Formula  Space group  Case  Functional  Remark  Highest zone-center phonon [cm-1]
indium β-alumina (InAl11O17)  -  -  DFT-PBEsol  without LO-TO splitting  1029
MoPd4  I4/m, No. 87  -  DFT-HSE06  without LO-TO splitting  219
MgZn4Se5  I-4m2, No. 119  on the lattice of MgZn4S5  DFT-PBEsol  without LO-TO splitting  401
Ti5W4Al  P4/mmm  -  SevenNet-l3i5 (machine-learned potential)  without LO-TO splitting  291